| formula | space group | functional | Voigt–Reuss–Hill shear modulus [GPa] | E$_{VRH}$ [GPa] | c$_{11}$ [GPa] | c$_{12}$ [GPa] | c$_{13}$ [GPa] | c$_{33}$ [GPa] |
|---|---|---|---|---|---|---|---|---|
| rhombohedral CdInSbSe | R3m, rhombohedral | PET-OMAD-S (machine-learned potential) | 19.15 | 50.14 | 74.33 | 31.21 | 26.22 | 78.01 |